First-principles data

DFT (r2SCAN) gives Ba2EuReO6 in I4/m a resistivity times mean free path along worst axis of 46.9 ×10⁻¹⁶ Ω m² and a spin polarisation of current of 100 %.
r2SCAN+rVV10 gives Bi2La4N in I4/mmm, tetragonal a nearest neighbours (La–N) of 2.47 Å and a nearest neighbours (La–Bi) of 3.34 Å.
hybrid DFT (HSE06) predicts that sodium hexafluorotantalate (NaTaF6) in Fm-3m, cubic ((111) in-plane biaxial strain of +1%) has a calculated band gap of 8.6 eV.
r2SCAN + SOC predicts that hole transport in Bi4La2O9 in C2, monoclinic has a highest power factor over relaxation time (300 K) of 8.7 ×10¹⁰ W/(m K² s), a highest power factor over relaxation time (600 K) of 13 ×10¹⁰ W/(m K² s) and a highest power factor over relaxation time (900 K) of 14 ×10¹⁰ W/(m K² s).